Computed values

r2SCAN predicts that ordered HfGa0.5Al0.5 [#225] has a unit cell volume (16 atoms) of 296.0 Å³.

r2SCAN predicts that F6HfZn [#149] has a unit cell volume (8 atoms) of 106.6 Å³.

r²SCAN+rVV10 predicts that Br4Ce3O4Sc [#38] has a unit cell volume (24 atoms) of 487.0 Å³ and a volume per atom of 20.29 Å³.

r2SCAN predicts that tantalum tetratelluride [#124] has a unit cell volume (Z = 2) of 302.9 Å³.